We ran r2SCAN+U+rVV10 on monoclinic AuCl₆Cu₂ [C2/c] and found that its (ρλ)_max (worst transport axis) is 126 ×10⁻¹⁶ Ω m² and its transport spin polarisation is -100 %.

When Ba6BiSe2I3 [C2/m] is calculated with r2SCAN+rVV10, the (ρλ)_max (worst transport axis) is 37.4 ×10⁻¹⁶ Ω m².